CrVO3 (P1) by r2SCAN+U shifted to the HSE06 gap -> calculated excess of the optical onset over the energy gap 0.05 eV, energy at which direct absorption first reaches 10 per micrometre 3.06 eV, α at 589 nm (direct transitions only) 0.00 per μm, photovoltaic efficiency limit of a 0.5 μm film from direct optical transitions 9.5 %
Ti4Ir5Al (P4/mmm) by r²SCAN -> reflectance dip wavelength 670 nm, reflectivity at the dip 40 %
Ti-Co-Sn compound TiCo$_{4}$Sn (F$\bar{4}$3m, no. 216) by r2SCAN+SOC -> m$_{L}$(Ti) with spins along the a direction -0.022 Bohr magnetons, m$_{L}$(Co) with spins along the a direction 0.079 Bohr magnetons
ScAsSSe$_{3}$ (P1, no. 1) by optB88-vdW -> calculated direct band gap 0.412 eV
Y-Ru-Au compound Y$_{4}$RuAu$_{3}$ (P4/mmm, no. 123) by r²SCAN -> electronic DOS at the Fermi energy 0.59 per eV per atom
cesium gallium antimonide (Cs$_{6}$GaSb$_{3}$) (P2$_{1}$/m, no. 11), neutral Ga-site vacancy, Ga-rich by r2SCAN+rVV10 (remark: ends as Sb on Ga's site beside a vacancy of Sb) -> formation energy E$_{f}$ 1.89 eV
FePdSbO5 (P2/m) by r2SCAN+U+rVV10 -> largest atomic magnetic moment 4.01 Bohr magnetons, saturation magnetization 0.00 T, energy by which FM order is favored over the best competing order -29 meV per magnetic atom
C$_{8}$H$_{11}$Cl$_{2}$N$_{3}$O$_{4}$ (P$\bar{1}$, no. 2) by r2SCAN+SOC -> valence-band spin splitting 0.00 meV, linear-in-k valence-band spin-splitting parameter 0.00 eV Å, spin splitting Δ$_{CB}$ 0.00 meV, linear spin-splitting coefficient of the conduction band 0.00 eV Å